Calculated properties

AMSET without the carriers' screening of phonons (r2SCAN's bands fitted to HSE06's, with spin-orbit coupling) run on sulvanite NbCu3Te4, temperature: 900, bands: hse06, carriers: electrons, doping: 19 finished: electron mobility at 900 K (AMSET) = 26 cm²/Vs, electron drift mobility along the second-best axis at T = 900 K from AMSET = 26 cm²/Vs, POP share of the total electron scattering rate at 900 K (pure crystal) = 77 %, Fröhlich scattering rate for electrons in the pristine material at 900 K = 35.6 per ps, μ_e (n = 10¹⁹ cm⁻³, 900 K, AMSET) = 18 cm²/Vs, electrical conductivity at an electron concentration of 10¹⁹ cm⁻³ and 900 K (AMSET) = 28 S/cm